Computed values

Formula & Space group & Functional & Site moments (Cu) [μB] & Site moments (Cr) [μB] \\
\hline
FrCuCrTe3 & P21/m, monoclinic & r²SCAN+rVV10 & -0.06 & 3.08 \\